DFT results

Rb4Fe2O5 (C2/c) by r²SCAN+U -> heat capacity Cv at 50 K 89 J/(mol K), heat capacity Cv at 100 K 154 J/(mol K), heat capacity Cv at 200 K 211 J/(mol K), heat capacity Cv at 298 K 236 J/(mol K), heat capacity Cv at 600 K 263 J/(mol K), heat capacity Cv at 1000 K 270 J/(mol K)
Ti2W3 (R-3m) by PBEsol+DMFT -> Sommerfeld coefficient γ 14.710 mJ/(mol K²)